Calculated properties

Formula & Symmetry & Method & Result \\
\hline
ordered Mg0.5Hg0.25Zn0.25Se & R3m & r2SCAN+D3(BJ) & volume of the conventional unit cell (hexagonal axes) 617.6 Å³; number of atoms in the cell 24 \\
galena (lead sulfide) & Fm-3m & DFT-PBE & volume of the conventional unit cell 216.8 Å³; number of atoms in the cell 8 \\
Cl4HN & P2_1/m & r2SCAN+D4 & volume of the conventional unit cell (12 atoms) 266.8 Å³; volume per atom 22.23 Å³ \\
AlO3Sb & Pm-3m & MACE-MPA-0 (machine-learned potential) & volume of the conventional unit cell 54.62 Å³; number of formula units Z 1 \\
nickel & - & revPBE & volume of the conventional unit cell 44.58 Å³; number of atoms in the cell 4 \\
tungsten vanadium carbide W3V2C5 & P-6m2 & DFT-PBEsol & volume of the conventional unit cell 98.24 Å³; number of atoms in the cell 10; volume per atom 9.824 Å³ \\
Ca(SCN)2 & Pm & DFT-r2SCAN & volume of the conventional unit cell (7 atoms) 133.9 Å³ \\
AgCu2O4P & P4/nmm & r2SCAN+rVV10 & volume of the conventional unit cell 181.8 Å³; number of formula units Z 2 \\